DFT results

compound	symmetry	case	functional	remark	result
rhombohedral CaCl6MgTl2	R-3	-	DFT-HSE06	without LO-TO splitting	highest optical phonon frequency at Γ 269 cm⁻¹
monoclinic FrPPt	P21/c	-	r2SCAN+rVV10	-	intensity reflection coefficient at 450 nm 34 %; intensity reflection coefficient at 550 nm 37 %; intensity reflection coefficient at 633 nm 37 %; intensity reflection coefficient at 650 nm 37 %
orthorhombic DyGeMn	Pnma	-	DFT-r2SCAN	-	intensity reflection coefficient at 450 nm 46 %; intensity reflection coefficient at 550 nm 44 %; intensity reflection coefficient at 633 nm 43 %; intensity reflection coefficient at 650 nm 44 %
orthorhombic CdMg2Se2Te2Zn	Pmm2	-	r2SCAN+SOC	-	heat of formation -0.9 eV per atom
trigonal LaO6PdSb	P312	Pd-on-La antisite (Pd_La), equilibrated with the crystal's decomposition phases	r2SCAN with HSE06 band edges	-	defect formation energy of the -1 charge state for E_F at the valence band edge 4.34 eV; defect formation energy of the -2 charge state for E_F at the valence band edge 7.23 eV; defect formation energy of the -3 charge state for E_F at the valence band edge 10.42 eV
monoclinic Cl6KRb2Tl3	C2/m	-	r2SCAN+rVV10	-	√⟨u²⟩ per Cartesian component for Rb at 298 K 0.169 Å; √⟨u²⟩ per Cartesian component for K at 298 K 0.169 Å; √⟨u²⟩ per Cartesian component for Tl at 298 K 0.178 Å; √⟨u²⟩ per Cartesian component for Cl at 298 K 0.178 Å
ML PbI2 contacted by CoSi2(110)	-	-	r2SCAN+rVV10	-	W_ad (unrelaxed) 0.254 J m-2; equilibrium interlayer distance d_eq 3.494 Å; WF of the contact 4.976 eV; change in E_vac after adding the 2D layer -0.322 eV
triclinic Br7RbSb2	P-1	121Sb Mössbauer parameters	r2SCAN+rVV10	-	average isomer shift relative to InSb -7.81 mm/s
MgSO3	Pnma	-	DFT-r2SCAN	-	r2SCAN band gap without spin-orbit coupling 5.53 eV
orthorhombic Al5BeCo8	Cmmm	-	DFT-r2SCAN	the magnetic order is undecided	net magnetization 0.0 μB per atom
monoclinic CdHgSe3Zn	Cm	-	DFT-r2SCAN	-	mean bond length at the Hg site for 4-fold coordination 2.653 Å; mean bond length at the Cd site for 4-fold coordination 2.631 Å
cubic cadmium(II) selenide	Fm-3m	strained +3.6% in shear between [110] and [001]	DFT-r2SCAN	-	mean nearest-neighbor separation 2.846 Å; d_min(Cd–first shell) 2.846 Å; longest Cd bond length in the first coordination shell 2.846 Å